Calculated properties

Task: estimate the r²SCAN result for Cs₂BaNb₂O₇ in Fmm2.
Answer: hydrogenic donor binding energy 104.6 meV, orbit radius of a donor electron in the hydrogenic model 3.7 angstrom and total (electronic + ionic) dielectric constant ε_0 for screening of a point charge 19.9